Computed values

Task: estimate the r²SCAN+rVV10 shifted to the HSE06 gap result for SrCu2SnSe4 (space group I222).
Answer: long-wavelength index of refraction 2.75, optical permittivity ε$_{opt}$ 7.56, 589 nm refractive index 3.20, zero-frequency electronic birefringence Δn(0) 0.270, Δn(589 nm) 0.438 and absorption threshold for vertical transitions at α = 1 μm⁻¹ 1.72 eV

Task: estimate the r²SCAN+U+rVV10 shifted to the HSE06 gap result for monoclinic LiTlMnCl$_{4}$ (space group P2$_{1}$/m).
Answer: long-wavelength index of refraction 1.88, optical permittivity ε$_{opt}$ 3.54, 589 nm refractive index 1.92, zero-frequency electronic birefringence Δn(0) 0.063, Δn(589 nm) 0.069 and Abbe coefficient 30

Q: What does r²SCAN shifted to the HSE06 gap give for Rb2CmF6 (space group P-62m)?
A: The long-wavelength index of refraction is 1.74, the optical permittivity ε$_{opt}$ is 3.04, the zero-frequency electronic birefringence Δn(0) is 0.257, the Δn(589 nm) is 0.467 and the absorption threshold for vertical transitions at α = 1 μm⁻¹ is 1.95 eV.

Q: What does r²SCAN+rVV10 shifted to the HSE06 gap give for TlPuGe2Br8 (space group P-1)?
A: The long-wavelength index of refraction is 2.01, the optical permittivity ε$_{opt}$ is 4.05, the 589 nm refractive index is 2.08, the zero-frequency electronic birefringence Δn(0) is 0.101, the Δn(589 nm) is 0.121 and the Abbe coefficient is 21.

Task: estimate the r²SCAN+rVV10 shifted to the HSE06 gap result for monoclinic TlHgRuCl$_{6}$ (space group C2).
Answer: long-wavelength index of refraction 2.20, optical permittivity ε$_{opt}$ 4.86, 589 nm refractive index 1.92, zero-frequency electronic birefringence Δn(0) 0.221, Δn(589 nm) 0.274 and absorption threshold for vertical transitions at α = 1 μm⁻¹ 1.64 eV

Task: estimate the r²SCAN+U shifted to the HSE06 gap result for Cs2TlCrF6 (space group Fm-3m).
Answer: long-wavelength index of refraction 1.62, optical permittivity ε$_{opt}$ 2.63, 589 nm refractive index 1.64, Abbe coefficient 50, absorption threshold for vertical transitions at α = 1 μm⁻¹ 6.53 eV and calculated optical absorption onset relative to E$_{g}$ 0.79 eV

Q: What does r²SCAN+rVV10 shifted to the HSE06 gap give for Tl2PrBiS4 (space group P2/m)?
A: The long-wavelength index of refraction is 3.03, the optical permittivity ε$_{opt}$ is 9.21, the 589 nm refractive index is 3.59, the zero-frequency electronic birefringence Δn(0) is 0.054, the Δn(589 nm) is 0.150 and the absorption threshold for vertical transitions at α = 1 μm⁻¹ is 1.96 eV.

Task: estimate the r²SCAN shifted to the HSE06 gap result for ZnTiF6 (space group Fm-3m).
Answer: long-wavelength index of refraction 1.51, optical permittivity ε$_{opt}$ 2.28, 589 nm refractive index 1.52, Abbe coefficient 49, absorption threshold for vertical transitions at α = 1 μm⁻¹ 6.68 eV and calculated optical absorption onset relative to E$_{g}$ 0.00 eV